Calculated properties

Nb2AlC MAX phase was studied in r²SCAN, where its unit cell volume (Z = 2) equals 116.4 Å³.